With HSE, we obtain for monoclinic B$_{4}$C (Cm) (remark: in the model cell's axes, which needn't be the real crystal's) a stiffness matrix element C11 of 529 GPa, a stiffness matrix element C12 of 103 GPa, a stiffness matrix element C13 of 95.4 GPa, a stiffness matrix element C33 of 587 GPa, a stiffness matrix element C44 of 217 GPa and a stiffness matrix element C66 of 201 GPa.
Calculations on cubic Li (Im$\bar{3}$m) with MS2 (remark: from a calculation that gave no moduli) yield a stiffness matrix element C11 of 12.3 GPa, a stiffness matrix element C12 of 14.0 GPa, a stiffness matrix element C13 of 14.0 GPa, a stiffness matrix element C33 of 12.3 GPa, a stiffness matrix element C44 of 9.9 GPa and a stiffness matrix element C66 of 9.9 GPa. In experiments on it, the C11 is 13.5 GPa (bcc, 298 K), the C12 is 11.3 GPa (bcc, single crystal, 298 K, adiabatic) and the C44 is 10.8 GPa (bcc, single crystal, 78 K, adiabatic).
Calculations on tetragonal NiPdSn (I4/mmm) with MACE-MPA-0 (machine-learned potential) (remark: doubtful: the cell is unstable against strain in DFT) yield a stiffness matrix element C11 of 165.1 GPa, a stiffness matrix element C12 of 99.63 GPa, a stiffness matrix element C13 of 95.61 GPa, a stiffness matrix element C33 of 202.6 GPa and a stiffness matrix element C44 of -30.14 GPa.
With SevenNet-l3i5 (machine-learned potential), we obtain for rhombohedral ZnHfN$_{2}$ (R$\bar{3}$m) a stiffness matrix element C11 of 395.6 GPa, a stiffness matrix element C12 of 193.4 GPa, a stiffness matrix element C13 of 134.6 GPa, a stiffness matrix element C33 of 280.2 GPa and a stiffness matrix element C44 of 6.61 GPa.
With PET-MAD-S 1.6 (machine-learned potential), we obtain for rhombohedral PbZn$_{4}$S$_{4}$Te (R3m) a stiffness matrix element C11 of 85.31 GPa, a stiffness matrix element C12 of 40.34 GPa, a stiffness matrix element C13 of 38.94 GPa, a stiffness matrix element C33 of 97.93 GPa and a stiffness matrix element C44 of -74.71 GPa.
With GGA-PBEsol, we obtain for rhombohedral Pb$_{4}$ZnS$_{5}$ (R$\bar{3}$m) a stiffness matrix element C11 of 70.06 GPa, a stiffness matrix element C12 of 70.46 GPa, a stiffness matrix element C13 of 52.05 GPa, a stiffness matrix element C33 of 96.90 GPa and a stiffness matrix element C44 of 31.98 GPa.
With BEEF-vdW, we obtain for orthorhombic KCN (Pmmn) (remark: in the model cell's axes, which needn't be the real crystal's) a stiffness matrix element C11 of 26.0 GPa, a stiffness matrix element C12 of 4.1 GPa, a stiffness matrix element C13 of 17.2 GPa, a stiffness matrix element C33 of 37.3 GPa, a stiffness matrix element C44 of 2.0 GPa and a stiffness matrix element C66 of 4.8 GPa.
With PET-OMat-S (machine-learned potential), we obtain for tetragonal CaPdAgSn$_{2}$ (I$\bar{4}$m2) a stiffness matrix element C11 of 71.29 GPa, a stiffness matrix element C12 of 42.16 GPa, a stiffness matrix element C13 of 56.60 GPa, a stiffness matrix element C33 of 96.82 GPa and a stiffness matrix element C44 of -13.49 GPa.
With r²SCAN, we obtain for tetragonal NaBaAgHfS$_{4}$ (I$\bar{4}$) a stiffness matrix element C11 of 58.49 GPa, a stiffness matrix element C12 of 51.61 GPa, a stiffness matrix element C13 of 26.48 GPa, a stiffness matrix element C33 of 50.66 GPa and a stiffness matrix element C44 of 10.16 GPa.
Calculations on rhombohedral In$_{4}$GaN$_{4}$Sb (R3m) with SevenNet-l3i5 (machine-learned potential) yield a stiffness matrix element C11 of 132.5 GPa, a stiffness matrix element C12 of 67.78 GPa, a stiffness matrix element C13 of 24.26 GPa, a stiffness matrix element C33 of 83.97 GPa and a stiffness matrix element C44 of -4.40 GPa.
Calculations on Nb2Ti2BiSb (I4mm) (on the lattice of Zr2Ti2BiSb) with SevenNet-0 (machine-learned potential) yield a stiffness matrix element C11 of 96.80 GPa, a stiffness matrix element C12 of 109.9 GPa, a stiffness matrix element C13 of 91.83 GPa, a stiffness matrix element C33 of 146.7 GPa and a stiffness matrix element C44 of 11.07 GPa.